triclinic Mg1 O16 P4 Sn2 Sr2 Zn2 (P1)
functional: r²SCAN shifted to the HSE06 gap
refractive index at 589 nm for light polarized at 57° to a: 1.82
index of refraction at 589 nm for light polarized 32° from the c-axis: 1.86
589 nm refractive index along an indicatrix axis inclined at 39° to b: 2.42

Pb4Ga4GeS12 (P-421c)
functional: DFT-r2SCAN
main component V_zz of the EFG tensor at Pb: 16.6 ×10²¹ V/m²
η_Q(Pb): 0.87
main component V_zz of the EFG tensor at Ga: -1.74 ×10²¹ V/m²
η_Q(Ga): 0.43
abs(C_Q) for Ga: 7.19 MHz
highest ν_NQR(Ga): 3.71 MHz

CsLiZn2Cl6 (C2/c)
functional: r²SCAN+rVV10
E_f: -1.7 eV/atom

monoclinic Br1 I1 Rh2 S2 (Cm)
functional: r²SCAN+rVV10
mean atomic volume: 23 A^3/atom

orthorhombic Cl5 K2 Li1 Pu1 (Cmc21)
functional: r²SCAN+U
magnetization: 0.28 T

α-mercuric iodide (P42/nmc), (001) surface plane, outermost layer I, subsurface Hg
functional: r²SCAN+rVV10
energy per unit area to cleave the crystal: 14.7 meV/Å²
mean in-plane tensile surface stress: 0.1 N/m

tetragonal N2 Sr2 Zn1 (I4/mmm), (101) surface plane, outermost layer Sr, subsurface N
functional: DFT-r2SCAN
filled surface-state position with respect to the VB maximum: 0.16 eV
depth of empty surface states below the conduction band minimum: 0.41 eV
mean in-plane tensile surface stress: 0.0 N/m

orthorhombic As3 Ga5 S3 (Pmm2), arsenic vacancy, direct coordinates 0.5 0 0.26, Wyckoff symbol 1c
functional: r²SCAN with HSE06 band edges
remark: further charges may be stable
no-phonon line energy for electron trapping by the defect in charge state +1: 0.86 eV
reorganisation energy λ for electron capture by a centre of charge +1: 0.62 eV
mean energy of the phonons coupled to electron capture by a center of charge +1: 12 meV
lower limit of the Huang-Rhys parameter for electron capture at q = +1: 50.0
classical activation energy for non-radiative electron capture by a centre of charge +1: 0.02 eV

CaGeO3 perovskite (Pnma)
functional: r²SCANh
aggregate shear modulus: 121 GPa
polycrystalline elastic modulus E: 304 GPa
isotropic transverse contraction ratio: 0.257
C11: 358 GPa
C12: 134 GPa
C13: 117 GPa
expt.: shear modulus 109 GPa (perovskite, isotropic aggregate value)

CdZnAs4 (P41), temperature: 900, bands: hse06, carriers: holes, doping: 19
functional: AMSET without the carriers' screening of phonons (r²SCAN's bands fitted to HSE06's, with spin-orbit coupling)
p-type Seebeck coefficient S (10¹⁹ cm⁻³, 900 K, AMSET): 475 μV K⁻¹

rhombohedral As2 Ca1 In2 (R-3m)
functional: HSE06 with spin–orbit coupling
intrinsic electron or hole concentration at room temperature: 2.1e+14 cm⁻³
intrinsic electron or hole concentration at 600 K: 6e+16 cm⁻³
intrinsic electron or hole concentration at 900 K: 6.9e+17 cm⁻³

La3SbI3 (I4132)
functional: r²SCAN+rVV10
Re(ε) at 633 nm: 1.8
imaginary part of the dielectric function at 633 nm: 3.4

monoclinic S1 Se1 Ti1 (C2), C2 atomic arrangement
functional: DFT-HSE06
remark: doubtful: it includes the strain energy of another functional's geometry
energy difference ΔE with respect to the I212121 ordered configuration: 0.388 meV atom⁻¹

PbCd5S3Te3 (Cm), neutral Pb-on-Cd antisite (site 4 of 5), 36-atom cell
functional: rev-vdW-DF2
calculated widest band gap in the vicinity of the Fermi level: 0.952 eV
calculated ε(lowest unoccupied) − ε(highest occupied): 0.952 eV

tetragonal Ga9 Sc2 Zn1 (P4/mmm)
functional: DFT-r2SCAN
main component V_zz of the EFG tensor at Sc: 0.15 ×10²¹ V/m²
η_Q(Sc): 0.00
abs(C_Q) for Sc: 0.778 MHz
highest ν_NQR(Sc): 0.167 MHz
main component V_zz of the EFG tensor at Zn: 0.88 ×10²¹ V/m²
η_Q(Zn): 0.00

FeCo4 (R-3m)
functional: r²SCAN with spin–orbit coupling
MAE density: -0.45 MJ/m³
MCA energy: -0.031 meV per magnetic atom
spin contribution to the magnetization: 2.21 T
expt.: Fe0.2Co0.8 (alloy): saturation moment per atom 1.95 μB